DFT results

1. CrKF3 in No. 152: r2SCAN+U unit cell volume (Z = 3) 219.1 Å³, volume per atom 14.61 Å³
2. V4Mn3PbO12 in No. 204: MACE-MPA-0 (machine-learned potential) unit cell volume (Z = 2) 438.0 Å³